When the Ga2AsP(001) [zincblende (100)]/SrMg2Sb2(0001) interface is calculated with r2SCAN+rVV10, the ideal work of separation is 1.02 J m-2, the minimum distance across the interface d_min is 2.51 Å and the interfacial dipole energy is 0.95 eV. We ran DFT-r2SCAN on Zr6BeB11 in P-62m (spin-orbit: if heavy) and found that its line resistivity at 8 nm linewidth and 300 K (square cross-section, r2SCAN with any spin-orbit coupling correction) is 29.2 μΩ cm. We ran DFT-r2SCAN on CuScSnSe2S in Cmcm and found that its electron effective mass along the a axis is 0.53 m_0, its me* along b is 0.58 m_0 and its me* along c is 1.6 m_0. When Ni9InSb2 in P-3m1 is calculated with DFT-PBEsol, the speed of sound (longitudinal, polycrystalline) is 5.570 km s⁻¹, the polycrystalline transverse sound velocity is 2.964 km s⁻¹ and the ΘD (elastic) is 425.8 K. We ran DFT-r2SCAN on Zr2CN in P63/mmc and found that its formation enthalpy is -1.3 eV per atom. We ran DFT-r2SCAN on FeNi2Rh5 in I4/mmm and found that its Vzz at the Fe nucleus is -0.96 ×10²¹ V/m², its Fe-site field-gradient asymmetry parameter is 0.00, its Vzz at the Ni nucleus is -1.62 ×10²¹ V/m², its Ni-site field-gradient asymmetry parameter is 0.00, its magnitude of the Ni quadrupole coupling constant is 6.35 MHz and its highest NQR transition frequency for Ni is 3.18 MHz. When Li4AuI2Cl in P2/m is calculated with MACE-MPA-0+D3(BJ) (machine-learned potential), the lowest q = 0 optical phonon frequency ν_opt (minus sign if imaginary) is 26.56 cm^-1. We ran DFT-r2SCAN on BaSr4Pt in C2/c and found that its elastic stiffness C46 is 0.7 GPa.